Within DFT (LDA), intermetallic Ta2WAl (space group P4/mmm) is found to have a density of states N(E) averaged over approximately EF ± 0.4 eV of 0.604 states/eV per atom.
intermetallic Nb2MoAl12 (space group Cm) (-1% uniaxial deformation along [010]) was studied in DFT-PBEsol, where its density of states N(E) averaged over approximately EF ± 0.4 eV equals 0.462 states/eV per atom, its energy relative to the unstrained structure equals 1.061 meV atom⁻¹ and its applied uniaxial stress (σ > 0 for tension) equals -1.887 GPa.
Within LDA+U, Al substituting for Zn in Cu6ZnO8 (space group Fm-3m) (1 in 4) is found to have a density of states N(E) averaged over approximately EF ± 0.4 eV of 0.435 states/eV per atom.
Within DFT-PBEsol, a Zr_V center in Cu3V2O8 (copper vanadium oxide) (space group P-1) (sublattice concentration 1/4) (remark: doubtful: the cells may be in different spin or electronic states, so their differences needn't come from the stated change) is found to have a density of states N(E) averaged over approximately EF ± 0.4 eV of 0.335 states/eV per atom and a maximum local spin moment of 0.557 μ_B.
LiAgCu4Ga2S8 (space group Amm2) (+2% biaxial strain in the (010) plane, other dimensions held) was studied in DFT-PBEsol, where its density of states N(E) averaged over approximately EF ± 0.4 eV equals 0.647 states/eV per atom, its energy relative to the unstrained structure equals 7.013 meV atom⁻¹ and its mean in-plane stress σ∥ (positive = tensile) equals 2.983 GPa.
A neutral V_O center (1-fold site) in SiBi3O7 (space group P63) (44-atom simulation cell) was studied in DFT-PBEsol, where its density of states N(E) averaged over approximately EF ± 0.4 eV equals 0.354 states/eV per atom.
intermetallic Sc3TiNi2 (space group P4/mmm) was studied in WC, where its density of states N(E) averaged over approximately EF ± 0.4 eV equals 1.031 states/eV per atom.
YRh2GaSi (yttrium rhodium gallium silicide) (space group P4/nmm) was studied in DFT-PBEsol, where its density of states N(E) averaged over approximately EF ± 0.4 eV equals 0.561 states/eV per atom.
Cr16Si2Al9 (space group Fmm2) (far pair) was studied in DFT-r2SCAN, where its density of states N(E) averaged over approximately EF ± 0.4 eV equals 0.726 states/eV per atom and its pair association energy (negative favors association) equals 0.105 eV.
Sc2BiO2 (space group I4/mmm) was studied in DFT (LDA), where its density of states N(E) averaged over approximately EF ± 0.4 eV equals 0.127 states/eV per atom.
Y5Ge2O12 (space group C2/m) (-3.6% uniaxial deformation along [100], cell otherwise fixed) was studied in DFT-r2SCAN, where its density of states N(E) averaged over approximately EF ± 0.4 eV equals 0.659 states/eV per atom, its energy relative to the unstrained structure equals 16.81 meV atom⁻¹ and its applied uniaxial stress (σ > 0 for tension) equals -11.62 GPa.
Within DFT (LDA), V3W3N4 (vanadium tungsten nitride) (space group P4mm) is found to have a density of states N(E) averaged over approximately EF ± 0.4 eV of 0.499 states/eV per atom.
Within DFT-PBEsol, GeAs2S2Te2 (space group Pmm2) (0.5 GPa) (remark: doubtful) is found to have a density of states N(E) averaged over approximately EF ± 0.4 eV of 0.345 states/eV per atom.
Within DFT-PBEsol, Si5C (space group P-6m2) (-3% uniaxial deformation along [1-100], cell otherwise fixed) is found to have a density of states N(E) averaged over approximately EF ± 0.4 eV of 0.170 states/eV per atom, an energy relative to the unstrained structure of 7.598 meV atom⁻¹ and an applied uniaxial stress (σ > 0 for tension) of -5.141 GPa.
Ge7SiC8 (space group R3m) (1.5 GPa) was studied in DFT (LDA), where its density of states N(E) averaged over approximately EF ± 0.4 eV equals 0.152 states/eV per atom.
HfZrNi2Ge4 (hafnium zirconium nickel germanide) (space group P4mm) was studied in DFT (LDA), where its density of states N(E) averaged over approximately EF ± 0.4 eV equals 0.630 states/eV per atom.
A neutral Ba_i center in intermetallic Ba2CuGa7 (space group P4mm) (30-atom simulation cell) was studied in DFT-HSE06, where its density of states N(E) averaged over approximately EF ± 0.4 eV equals 0.278 states/eV per atom.
intermetallic Ti2ZnAl (space group P4/mmm) was studied in r2SCAN+D3(BJ), where its density of states N(E) averaged over approximately EF ± 0.4 eV equals 0.861 states/eV per atom.
A neutral V_B center in SrPd3CuB (strontium palladium copper boride) (space group P6/mmm) (36-atom simulation cell) was studied in BEEF-vdW, where its density of states N(E) averaged over approximately EF ± 0.4 eV equals 0.285 states/eV per atom.
intermetallic Hf5Cu3 (space group P4/mmm) was studied in BLYP, where its density of states N(E) averaged over approximately EF ± 0.4 eV equals 0.757 states/eV per atom.
Within DFT-HSE06, intermetallic Mg4Pd3In (space group P4/mmm) is found to have a density of states N(E) averaged over approximately EF ± 0.4 eV of 0.291 states/eV per atom.
A Pb_Sn center (next to 10 Nb and 2 Ta) in Ta2Nb10Sn3As (tantalum niobium tin arsenide) (space group Pmmm) (sublattice concentration 1/6) was studied in optB88-vdW, where its density of states N(E) averaged over approximately EF ± 0.4 eV equals 1.012 states/eV per atom.
intermetallic NbAu3Zn2 (space group P4/mmm) was studied in v2-sregTM, where its density of states N(E) averaged over approximately EF ± 0.4 eV equals 0.435 states/eV per atom.
Within AM05, SnPbGe2 (space group Pmc21) is found to have a density of states N(E) averaged over approximately EF ± 0.4 eV of 0.141 states/eV per atom.
Within r2SCAN+SOC, Sn substituting for Al in Ti4Al (space group C2/c) (1 in 6) (remark: doubtful: the average over energy may be far from the value at the Fermi level itself, and can even change the other way) is found to have a density of states N(E) averaged over approximately EF ± 0.4 eV of 1.180 states/eV per atom.
Within v2-sregTM, Ca2RhNiGe2 (space group P-4m2) is found to have a density of states N(E) averaged over approximately EF ± 0.4 eV of 0.770 states/eV per atom.
A Sn_Pb center in Ti6Pb2O (titanium lead oxide) (space group P-3m1) (sublattice concentration 1/6) was studied in DFT-PBEsol, where its density of states N(E) averaged over approximately EF ± 0.4 eV equals 1.043 states/eV per atom.
Within DFT-PBEsol, a neutral Ta_Fe center in TaFeAs (tantalum iron arsenide) (space group Pnma) (24-atom simulation cell) is found to have a density of states N(E) averaged over approximately EF ± 0.4 eV of 0.622 states/eV per atom.
Within DFT-HSE06, a neutral La_i center in La2ScRh4P3 (lanthanum scandium rhodium phosphide) (space group P-4m2) (30-atom simulation cell) is found to have a density of states N(E) averaged over approximately EF ± 0.4 eV of 0.428 states/eV per atom.
Within LDA (VWN), intermetallic VNi2 (space group Cmcm) is found to have a density of states N(E) averaged over approximately EF ± 0.4 eV of 1.025 states/eV per atom and a maximum local spin moment of 0.000 μ_B.
intermetallic Ta2Nb5Co6 (space group R-3m) was studied in SG4, where its density of states N(E) averaged over approximately EF ± 0.4 eV equals 1.104 states/eV per atom.
Within GAM, ZrMoSn2S8 (zirconium molybdenum tin sulfide) (space group C2/m) (-2.4% uniaxial deformation along [100]) is found to have a density of states N(E) averaged over approximately EF ± 0.4 eV of 0.458 states/eV per atom.